DFT results

At the r2SCAN+U level, MgO in F-43m shows a cell volume V (8 atoms) of 95.12 Å³.
At the r²SCAN level, Al₂Mg₂O₅ in #4 shows a unit cell volume of 222.7 Å³, a number of atoms in the cell of 18 and a volume per atom of 12.37 Å³.
According to optB88-vdW, Bi₂Sc₂Rb₂Te in #139 has a cell volume V of 538.7 Å³ and a number of atoms in the cell of 14.
At the PBEsol level, Ni₃PdMn₂ in #10 (remark: doubtful: it relaxed to a cell whose proportions differ from the given one's by over 8%) shows a cell volume (Z = 1) of 71.32 Å³ and a volume per atom of 11.89 Å³.
At the SevenNet-l3i5 (machine-learned potential) level, SnZrBa₂O₆ in #123 shows a volume of the conventional unit cell (Z = 1) of 150.4 Å³.
According to HSE06, BaSrSnO4 in Cmcm has a conventional cell volume (28 atoms) of 437.1 Å³.
At the optB88-vdW level, Cd₂KRbAs₂ in #12 shows a volume of the conventional unit cell (12 atoms) of 368.0 Å³ and a volume per atom of 30.67 Å³.
At the PBEsol level, ScIrGa5 in P4/mmm shows a unit cell volume of 117.3 Å³ and a number of formula units Z of 1.
At the GFN1-xTB (tight binding) level, 1T-NbS2 in P-3m1 shows a unit cell volume (Z = 1) of 45.90 Å³ and a volume per atom of 15.30 Å³.
According to r²SCAN, KBaGeO3F in P-6m2 has a unit cell volume of 148.8 Å³, a number of atoms in the cell of 7 and a volume per atom of 21.26 Å³.
At the SevenNet-0 (machine-learned potential) level, ScRuGe in P-62m shows a unit cell volume of 147.3 Å³ and a number of atoms in the cell of 9.
At the PBE level, CsRb5O2Br2 in I4/mmm shows a cell volume of 714.7 Å³, a number of formula units Z of 2 and a volume per atom of 35.73 Å³.
According to PET-OMat-S (machine-learned potential), zinc-blende InP in #216 has a cell volume V (8 atoms) of 211.6 Å³ and a volume per atom of 26.45 Å³.
At the r2SCAN+D3(BJ) level, Na2Te in Fm-3m shows a cell volume (Z = 4) of 373.9 Å³.
According to r²SCAN, Y2ScZr in Amm2 has a cell volume V (8 atoms) of 227.9 Å³.
At the LDA level, Ti3TaSi4 in Pmmm shows a cell volume V (8 atoms) of 113.4 Å³.
According to optB86b-vdW, TaLaGe in #129 has a cell volume of 138.6 Å³, a number of atoms in the cell of 6 and a volume per atom of 23.10 Å³.
According to BLYP, 2H-MoSe₂ (remark: it relaxed far from the starting structure) has a conventional cell volume (Z = 2) of 240.4 Å³ and a volume per atom of 40.07 Å³.
At the r2SCAN+D3(BJ) level, CuZrLa in #63 shows a unit-cell volume of 275.8 Å³ and a number of atoms in the cell of 12.
According to BEEF-vdW, Cu₂SrBaGe₆ in #38 has a cell volume V (20 atoms) of 431.7 Å³.
At the SCAN level, alpha-cristobalite GeO2 in P41212 shows a conventional cell volume of 173.3 Å³ and a number of formula units Z of 4.
At the PBEsol level, Zn₂AuLaSi in #44 shows a unit cell volume (Z = 2) of 188.9 Å³.
At the PET-MAD-S 1.6 (machine-learned potential) level, Cu2HgSiSe2Te2 in C2 shows a conventional cell volume (16 atoms) of 406.3 Å³ and a volume per atom of 25.40 Å³.
At the r²SCAN level, Ir₄Sc₄Y₃ in #71 shows a unit cell volume of 470.1 Å³ and a number of atoms in the cell of 22.
At the GFN1-xTB (tight binding) level, tetragonal PtS (remark: doubtful: it relaxed to a cell whose proportions differ from the given one's by over 8%) shows a volume of the unit cell (4 atoms) of 74.54 Å³ and a volume per atom of 18.64 Å³.
At the PET-OMAD-S (machine-learned potential) level, Hg4SrBi2 in R-3m shows a unit cell volume (hexagonal axes, Z = 3) of 602.2 Å³ and a volume per atom of 28.68 Å³.
At the r²SCAN level, Sn₂Y in #65 shows a unit cell volume of 662.4 Å³ and a number of atoms in the cell of 24.
At the r2SCAN+D4 level, GaGeSe in #166 shows a unit-cell volume (hexagonal axes) of 433.6 Å³ and a number of formula units Z of 6.
According to HSE06, Sr7CaAs4 in R3m has a conventional cell volume (hexagonal axes, 36 atoms) of 1594 Å³.
At the r2SCAN+rVV10 level, HgBi₂O₄ in #12 shows a conventional cell volume of 237.2 Å³ and a number of atoms in the cell of 14.
According to MACE-MPA-0 (machine-learned potential), CdPb₅Se₃Te₃ in #156 has a cell volume (12 atoms) of 378.7 Å³ and a volume per atom of 31.56 Å³.
According to PBE+D3(BJ)-ATM, VSe in #63 has a unit-cell volume of 136.0 Å³ and a number of formula units Z of 4.